{"compound": "nickel silver antimonide (Ni2AgSb)", "space_group": "Fm-3m, #225", "method": "DFT-HSE06", "formation enthalpy [eV atom⁻¹]": -0.05}
{"compound": "magnesium vanadium oxide (MgVO3)", "space_group": "Cmcm, #63", "method": "r2SCAN+rVV10", "formation enthalpy [eV atom⁻¹]": -2.83}
{"compound": "LaAsSe", "space_group": "Pnma, #62", "method": "r2SCAN+rVV10", "formation enthalpy [eV atom⁻¹]": -1.80}
{"compound": "Na2HgIn2Br6", "space_group": "C2/m", "method": "r2SCAN+rVV10", "formation enthalpy [eV atom⁻¹]": -1.08}
{"compound": "VFeSbO6", "space_group": "P42nm, #102", "method": "r2SCANh", "formation enthalpy [eV atom⁻¹]": -2.02}
{"compound": "BiBa6Sb2At3", "space_group": "C2/m, #12", "method": "r2SCAN+rVV10", "formation enthalpy [eV atom⁻¹]": -1.55}
{"compound": "NaClF6", "space_group": "R-3, #148", "method": "PBEsol+D3", "formation enthalpy [eV atom⁻¹]": -1.30}
{"compound": "La2Mg3Ga2", "space_group": "C2/m", "method": "DFT-r2SCAN", "formation enthalpy [eV atom⁻¹]": -0.39}
{"compound": "ordered Sn0.25Ge0.5Si0.25O2", "space_group": "Immm, #71", "method": "DFT (LDA)", "formation enthalpy [eV atom⁻¹]": -2.27}
{"compound": "Sc2SbTe5", "space_group": "P3m1, #156", "method": "r2SCAN+rVV10", "formation enthalpy [eV atom⁻¹]": -0.86}
{"compound": "CrOSe", "space_group": "C2/m, #12", "method": "DFT-r2SCAN", "formation enthalpy [eV atom⁻¹]": -1.40}
{"compound": "SiS2-type BeCl2", "measured": "formation enthalpy = -490.8 kJ/mol (orthorhombic, 298 K)", "method": "r2SCAN+rVV10", "formation enthalpy [eV atom⁻¹]": -1.69}